r2SCAN shifted to the HSE06 gap run on InHfIrO6 [P4_2nm, tetragonal] finished: real part of the refractive index at 589 nm with the electric field perpendicular to c = 3.02, refractive index at 589 nm for light polarized along c = 2.65
r2SCAN+rVV10 shifted to the HSE06 gap run on Mg2Ga2Se3S2 [P-3m1, trigonal] finished: real part of the refractive index at 589 nm with the electric field perpendicular to c = 2.57, refractive index at 589 nm for light polarized along c = 2.65
r2SCAN+rVV10 shifted to the HSE06 gap run on LiPaCl6 [C2/m] finished: refractive index at 589 nm for light polarized along b = 1.86, principal refractive index at 589 nm (axis inclined 50° to c) = 1.91, real part of the refractive index at 589 nm with the electric field 32° off the a axis = 1.91
r2SCAN+U shifted to the HSE06 gap run on Li2SrUCl8 [Cmmm, orthorhombic] finished: index of refraction for a-polarized light (589 nm) = 1.69, refractive index at 589 nm for light polarized along b = 1.75, refractive index at 589 nm for light polarized along c = 1.72
r2SCAN+U shifted to the HSE06 gap run on Mg2Ni3O8 [C2/m] finished: index of refraction for 589 nm light polarized perpendicular to the bc-plane = 2.76, refractive index at 589 nm for light polarized along b = 2.98, refractive index at 589 nm for light polarized along c = 3.02
r2SCAN+rVV10 shifted to the HSE06 gap run on Cs2Er2HfTe6 [C2/m, monoclinic] finished: refractive index at 589 nm normal to the ab plane = 2.69, index of refraction for a-polarized light (589 nm) = 3.44, refractive index at 589 nm for light polarized along b = 3.50
r2SCAN+rVV10 shifted to the HSE06 gap run on C14H24N2O16S2 [P-1, triclinic] finished: real part of the refractive index at 589 nm with the electric field 15° off the a axis = 1.54, refractive index n at 18° from [010] (λ = 589 nm) = 1.79, principal refractive index at 589 nm (axis inclined 30° to c) = 1.87
r2SCAN shifted to the HSE06 gap run on YCd3P3 [P6_3/mmc, hexagonal] finished: real part of the refractive index at 589 nm with the electric field perpendicular to c = 4.09, refractive index at 589 nm for light polarized along c = 4.14
r2SCAN shifted to the HSE06 gap run on Cs2HgB9Se9 [P-1] finished: refractive index n at 43° from [010] (λ = 589 nm) = 2.06, refractive index n at 49° from [010] (λ = 589 nm) = 2.25, real part of the refractive index at 589 nm with the electric field 35° off the a axis = 2.29
r2SCAN+U shifted to the HSE06 gap run on CaLaFeSnO6 [Pc, monoclinic] finished: refractive index at 589 nm normal to the ab plane = 2.11, refractive index at 589 nm for light polarized along b = 2.12, index of refraction for a-polarized light (589 nm) = 2.13
r2SCAN shifted to the HSE06 gap run on AcMgH5 [Cmcm, orthorhombic] finished: index of refraction for a-polarized light (589 nm) = 2.42, refractive index at 589 nm for light polarized along b = 2.35, refractive index at 589 nm for light polarized along c = 2.41
r2SCAN shifted to the HSE06 gap run on Gd6OsO12 [R-3] finished: real part of the refractive index at 589 nm with the electric field perpendicular to c = 2.27, refractive index at 589 nm for light polarized along c = 2.21
r2SCAN shifted to the HSE06 gap run on 27R-SiC finished: real part of the refractive index at 589 nm with the electric field perpendicular to c = 2.55, refractive index at 589 nm for light polarized along c = 2.60 [measured: SiC (moissanite, P63mc): refractive index 2.654 (single crystal, at 755 nm, along c); SiC (α): refractive index 2.648 (at 589 nm, in the basal plane, mean for alpha-type)]
r2SCAN shifted to the HSE06 gap run on Y3CuGeSe7 [P6_3, hexagonal] finished: real part of the refractive index at 589 nm with the electric field perpendicular to c = 3.13, refractive index at 589 nm for light polarized along c = 3.05
r2SCAN+U+rVV10 shifted to the HSE06 gap run on NH4MnPO4·H2O [Pnma, orthorhombic] finished: index of refraction for a-polarized light (589 nm) = 1.60, refractive index at 589 nm for light polarized along b = 1.62, refractive index at 589 nm for light polarized along c = 1.63
r2SCAN shifted to the HSE06 gap run on RbLiPa2S5 [I4/mcm, tetragonal] finished: real part of the refractive index at 589 nm with the electric field perpendicular to c = 1.82, refractive index at 589 nm for light polarized along c = 2.50
r2SCAN+rVV10 shifted to the HSE06 gap run on Ba2HoInSe5 [Cmc2_1, orthorhombic] finished: index of refraction for a-polarized light (589 nm) = 2.75, refractive index at 589 nm for light polarized along b = 2.67, refractive index at 589 nm for light polarized along c = 2.73
r2SCAN+rVV10 shifted to the HSE06 gap run on Tl2Ac2PaS6 [C2/m] finished: index of refraction at 589 nm almost perpendicular to the ab-plane = 2.31, real part of the refractive index at 589 nm with the electric field 7° off the a axis = 2.44, refractive index at 589 nm for light polarized along b = 2.45
r2SCAN shifted to the HSE06 gap+SOC run on YHPo [P-6m2, hexagonal] finished: real part of the refractive index at 589 nm with the electric field perpendicular to c = 3.81, refractive index at 589 nm for light polarized along c = 4.19
r2SCAN shifted to the HSE06 gap run on Fr2AsOF5 [I4mm, tetragonal] finished: real part of the refractive index at 589 nm with the electric field perpendicular to c = 1.52, refractive index at 589 nm for light polarized along c = 1.53
r2SCAN shifted to the HSE06 gap run on YAuSe2 [Ama2, orthorhombic] finished: index of refraction for a-polarized light (589 nm) = 4.44, refractive index at 589 nm for light polarized along b = 4.03, refractive index at 589 nm for light polarized along c = 3.47
r2SCAN+rVV10 shifted to the HSE06 gap run on C22H18Br4O4 [C2/m] finished: refractive index at 589 nm for light polarized along b = 1.12, principal refractive index at 589 nm (axis inclined 9° to c) = 2.03, n(589 nm) nearly ⊥ bc = 3.84
r2SCAN+rVV10 shifted to the HSE06 gap run on Tl2Bi2SnS6 [P-31m, trigonal] finished: real part of the refractive index at 589 nm with the electric field perpendicular to c = 3.47, refractive index at 589 nm for light polarized along c = 3.68
r2SCAN shifted to the HSE06 gap run on powellite (CaMoO4) finished: real part of the refractive index at 589 nm with the electric field perpendicular to c = 2.13, refractive index at 589 nm for light polarized along c = 2.06 [measured: refractive index 1.967 (powellite, at 589 nm, in the basal plane), refractive index 1.9796 (at 643.85 nm, along c, 292.65 K)]
r2SCAN+rVV10 shifted to the HSE06 gap run on Na2CdBr2Cl2 [Cmmm, orthorhombic] finished: index of refraction for a-polarized light (589 nm) = 1.80, refractive index at 589 nm for light polarized along b = 1.77, refractive index at 589 nm for light polarized along c = 1.81
r2SCAN shifted to the HSE06 gap run on fransoletite (Ca3Be2(HPO4)2(PO4)2·4H2O) finished: refractive index at 589 nm for light polarized along c = 1.57, refractive index at 589 nm for light polarized along b = 1.58, index of refraction for 589 nm light polarized perpendicular to the bc-plane = 1.60 [measured: refractive index 1.56 (fransoletite, at 589 nm, least principal value), refractive index 1.566 (fransoletite, at 589 nm, middle principal value)]
r2SCAN shifted to the HSE06 gap run on RbNaInF5 [C2/c, monoclinic] finished: principal refractive index at 589 nm (axis inclined 6° to c) = 1.39, n(589 nm) nearly ⊥ bc = 1.40, refractive index at 589 nm for light polarized along b = 1.40
r2SCAN+rVV10 shifted to the HSE06 gap run on C5H2N4 [Pca2_1, orthorhombic] finished: index of refraction for a-polarized light (589 nm) = 2.07, refractive index at 589 nm for light polarized along b = 2.03, refractive index at 589 nm for light polarized along c = 1.70
r2SCAN+rVV10 shifted to the HSE06 gap run on Cd2TeS [R3m] finished: real part of the refractive index at 589 nm with the electric field perpendicular to c = 2.63, refractive index at 589 nm for light polarized along c = 2.77
r2SCAN shifted to the HSE06 gap run on Li2AgTcCl8 [C2/m, monoclinic] finished: refractive index at 589 nm for light polarized along b = 0.15, index of refraction for a-polarized light (589 nm) = 2.02, refractive index at 589 nm normal to the ab plane = 3.20
r2SCAN+rVV10 shifted to the HSE06 gap run on KYbBi [P4/nmm, tetragonal] finished: real part of the refractive index at 589 nm with the electric field perpendicular to c = 2.82, refractive index at 589 nm for light polarized along c = 2.65
r2SCAN+U shifted to the HSE06 gap run on Sr2AlV11O22 [Amm2, orthorhombic] finished: index of refraction for a-polarized light (589 nm) = 2.22, refractive index at 589 nm for light polarized along b = 2.60, refractive index at 589 nm for light polarized along c = 1.76